When hexagonal Zr5Al3C (P6_3/mcm, No. 193) is calculated with DFT (r2SCAN), the volume of the conventional unit cell (Z = 2) is 337.0 Å³.
We ran SevenNet-0 (machine-learned potential) on KHS (P21/m) and found that its volume of the conventional unit cell is 144.4 Å³ and its number of atoms in the cell is 6.
When monoclinic PtS2O8 (C2/m, No. 12) is calculated with DFT (LDA), the volume of the conventional unit cell is 274.3 Å³, the number of atoms in the cell is 22 and the volume per atom is 12.47 Å³.
When tetragonal InTaO4 (indium tantalate) (I4_1/amd, No. 141) is calculated with PET-OMAD-S (machine-learned potential), the volume of the conventional unit cell (24 atoms) is 293.2 Å³ and the volume per atom is 12.22 Å³.
We ran DFT (r2SCAN) on orthorhombic TiPd3Al (Cmcm, No. 63) and found that its volume of the conventional unit cell is 296.8 Å³, its number of atoms in the cell is 20 and its volume per atom is 14.84 Å³.
When tetragonal SrSmNiO4 (I4mm, No. 107) is calculated with DFT (r2SCAN), the volume of the conventional unit cell (14 atoms) is 173.3 Å³ and the volume per atom is 12.38 Å³.
We ran DFT (r2SCAN) on SrAg3GaSe4 (Pnma) and found that its volume of the conventional unit cell (36 atoms) is 953.3 Å³ and its volume per atom is 26.48 Å³.
We ran DFT (r2SCAN) on triclinic NaAgHgSiSeTe3 (P1, No. 1) and found that its volume of the conventional unit cell is 249.2 Å³ and its number of formula units Z is 1.